## low quartz (silicon(IV) oxide), Al atom occupying a Si lattice site paired with a K interstitial (Al_Si–K_i)
HSE06 results
transition level above valence band (+1/0): 0.56 eV
transition level below conduction band (+1/0): 7.22 eV

## M-YTaO4 [C2/c], Zr on Y's site
HSE06 results
transition level above valence band (+1/0): 5.03 eV
transition level below conduction band (+1/0): 0.69 eV
transition level above valence band (0/-1): 5.34 eV
transition level below conduction band (0/-1): 0.38 eV

## alpha-aluminum(III) oxide, C atom occupying an Al lattice site paired with a Ga atom occupying an Al lattice site (C_Al–Ga_Al)
HSE06 results
remark: C_Al–Ga_Al(-4) has rearranged away from the named sites; the host may rearrange around C_Al–Ga_Al(-4); C_Al–Ga_Al(-4) may not be converged; C_Al–Ga_Al(-5) can rearrange into a lower defect; C_Al–Ga_Al(-5) has rearranged away from the named sites; the host may rearrange around C_Al–Ga_Al(-5); some electrons of C_Al–Ga_Al(-5) may be the host's own; C_Al–Ga_Al(-5) may not be converged
transition level above valence band (-4/-5): 7.91 eV
transition level below conduction band (-4/-5): 0.19 eV

## CsSbF6 [R-3], interstitial F
HSE06 results
transition level above valence band (+1/0): 1.32 eV
transition level below conduction band (+1/0): 6.53 eV
transition level above valence band (0/-1): 3.30 eV
transition level below conduction band (0/-1): 4.55 eV

## ScOCl (scandium oxide chloride) [Pmmn], Ni atom occupying a Sc lattice site (Ni_Sc)
r2SCAN+rVV10 with HSE06 band edges results
remark: further charges may be stable
transition level above valence band (+1/0): 1.32 eV
transition level below conduction band (+1/0): 4.68 eV
transition level above valence band (0/-1): 1.73 eV
transition level below conduction band (0/-1): 4.27 eV
transition level above valence band (-1/-2): 5.20 eV
transition level below conduction band (-1/-2): 0.80 eV

## Sr2Bi2O5 [P21/m], Cl atom occupying an O lattice site (Cl_O), site 4f at 0.19 0.51 0.93
r2SCAN with HSE06 band edges results
transition level above valence band (+1/0): 2.62 eV
transition level below conduction band (+1/0): 0.59 eV
transition level above valence band (0/-1): 2.84 eV
transition level below conduction band (0/-1): 0.37 eV

## AgAuCl4 [C2/c], O on Cl's site, site 8f at 0.12 0.02 0.41
HSE06 results
transition level above valence band (0/-1): 1.54 eV
transition level below conduction band (0/-1): 0.23 eV

## zinc-blende gallium monophosphide [F-43m], Sn atom occupying a Ga lattice site (Sn_Ga)
DD-RSH-CAM results
remark: further charges may be stable
transition level above valence band (+1/0): 2.28 eV
transition level below conduction band (+1/0): 0.04 eV
experiment: GaP (F-43m): defect level below the conduction band 65.5 meV (for Sn, donor, Ga site); GaP (zincblende, F-43m): defect level below the conduction band 65 meV (for Sn, donor)

## Ba3Si2B6O16 [P-1], Be atom occupying a B lattice site (Be_B), site 2i at 0.32 0.76 0.3
r2SCAN with HSE06 band edges results
transition level above valence band (0/-1): 1.20 eV
transition level below conduction band (0/-1): 6.17 eV

## AlV3O9 [C2/c], F atom occupying an O lattice site (F_O), site 8f at 0.17 0.04 0.85
HSE06 results
remark: further charges may be stable
transition level above valence band (+1/0): 2.54 eV
transition level below conduction band (+1/0): 1.35 eV

## baddeleyite-type hafnium(IV) oxide, Hf monovacancy (V_Hf)
r2SCAN results
remark: the host may rearrange around v_Hf(0); the host may rearrange around v_Hf(-1)
transition level above valence band (0/-1): 1.12 eV

## SrSbS2F [P-1], O atom occupying a F lattice site (O_F), site 2i at 0.5 0.25 1.0
r2SCAN+rVV10 with HSE06 band edges results
transition level above valence band (+2/+1): 0.24 eV
transition level below conduction band (+2/+1): 1.82 eV

## Y4Zr3O12 [P-1], Co atom occupying a Zr lattice site (Co_Zr), site 1a at 0 0 0
HSE06 results
remark: further charges may be stable
transition level above valence band (0/-1): 1.34 eV
transition level below conduction band (0/-1): 4.49 eV

## W2SeS3 [Pm], Se on W's site, site 1a at 0 0 0
r2SCAN+rVV10 with HSE06 band edges results
transition level above valence band (0/-1): 0.77 eV
transition level below conduction band (0/-1): 0.77 eV
transition level above valence band (-1/-2): 1.30 eV
transition level below conduction band (-1/-2): 0.24 eV

## ordered Hf0.5Zr0.5O2 [Pc], F atom occupying an O lattice site paired with a Sr atom occupying a Hf lattice site (F_O–Sr_Hf), an ordered alloy
PBE0 results
remark: the host may rearrange around F_O–Sr_Hf(+1)
transition level above valence band (+1/-1): 1.44 eV

## Ag2O3 (silver sesquioxide) [Fdd2], C atom occupying an O lattice site (C_O), site 16b at 0.02 0.33 0.12
HSE06 results
transition level above valence band (+2/+1): 0.59 eV
transition level below conduction band (+2/+1): 1.17 eV